Computed values

Formula	Symmetry	Method	Result
ordered Sn0.5Si0.5O2	Cmmm	AM05	conventional cell volume (12 atoms) 121.8 Å³; volume per atom 10.15 Å³
Rb2CoF4	I4/mmm	PET-OMat-S (machine-learned potential)	conventional cell volume 246.1 Å³; number of formula units Z 2
NaLaO2	R-3m	DFT (PBE)	conventional cell volume (hexagonal axes) 198.5 Å³; number of atoms in the cell 12
Hg2Zn3Se4Te	R3m	Hartree-Fock	conventional cell volume (hexagonal axes) 870.6 Å³; number of atoms in the cell 30